{"compound": "3R-CuAlO₂", "lab value": "linear thermal expansion coefficient = 4.1 10⁻⁶/K (delafossite, along c), standard entropy = 16 cal/(mol K) (298 K)", "method": "PBEsol", "orientation-averaged linear thermal expansion coefficient αL(300 K) [10⁻⁶/K]": 6.361, "heat-capacity-weighted average of the mode Grüneisen parameters at 300 K": 1.119, "molar heat capacity at constant pressure and 300 K [J/(mol K)]": 71.40, "S at 298.15 K [J/(mol K)]": 65.64}